Simulation summary

According to DFT (PBE), TaNbCo4 in P-3m1 (remark: another spin order may be lower) has a total magnetic moment per formula unit of 2.00 μB. At the r2SCAN+rVV10 level, orthorhombic SnGeF4 in C2221, #20 shows a net moment of 0.00 μB/formula unit. According to r2SCAN meta-GGA, Co4Cu3 in I4/mmm (remark: another spin order may be lower) has a total magnetic moment per formula unit of 7.02 μB. At the r2SCAN meta-GGA level, CaTiO3 in Fd-3m shows a total magnetic moment of 0.00 μB/formula unit. According to r2SCAN meta-GGA, trigonal magnesium zirconium oxide Mg3Zr9O2 in P321, #150 has a net magnetisation per formula unit of 0.00 μB. At the r2SCAN meta-GGA level, hexagonal zirconium tin germanide Zr6Sn2Ge in P-62m, #189 shows a magnetic moment of 0.00 μB per formula unit. According to r2SCAN+rVV10, tetragonal intermetallic W7Mo4Tc2Pb in P4/nmm, #129 has a total spin moment per formula unit of 0.00 μB. According to r2SCAN+rVV10, rhombohedral Y2Te2S in R-3m, #166 has a total magnetic moment of 0.00 μB/formula unit.